r2SCAN gives La₂CuZn₄Ge₃ [P4̄m2, no. 115] a number of 5d electrons per lanthanum atom in filled states of 2.5, an occupied La 5d band centre relative to E_F of -2.69 eV, a number of 4f electrons per lanthanum atom in filled states of 0.2, an occupied La 4f band centre relative to E_F of -1.85 eV, a number of 3d electrons per copper atom in filled states of 9.8 and an occupied Cu 3d band centre relative to E_F of -2.99 eV.
r2SCAN predicts that Sr₂Pd₂Au [Immm, no. 71] has a second-order elastic constant C44 of 18.8 GPa, a second-order elastic constant C55 of 16.1 GPa and a second-order elastic constant C66 of 37.9 GPa.
r2SCAN predicts that CaBiO₃ [C2/m, no. 12] has a hole effective mass along [010] of 0.66 mₑ, an effective hole mass along a direction tilted 12° from the c axis of 0.99 mₑ and a hole effective mass at 12° from the normal to the bc plane of 3.4 mₑ.
HSE06 predicts that K2GeTeO6 [R3] has a calculated smallest valence-to-conduction band separation at the same k-point of 5.03 eV, a calculated band gap in the presence of spin-orbit coupling of 4.87 eV, a crystallographic density D_x of 4.35 g cm⁻³ and an energy above the convex hull of competing phases of 7 meV atom⁻¹.